DFT results

Crystal & Symmetry & Method & Remark & Speed of sound (longitudinal) [km s⁻¹] & Transverse wave speed c$_{T}$ [km s⁻¹] & Average elastic wave velocity v$_{m}$ [km s⁻¹] & θ$_{D}$ [K] & Minimum lattice thermal conductivity [W/m-K] \\
\hline
SnGa$_{4}$Zn$_{3}$La$_{2}$ & No. 115 & r2SCAN meta-GGA & metallic, and in good metals electrons carry most of the heat & 4.14 & 2.23 & 2.49 & 271 & 0.64 \\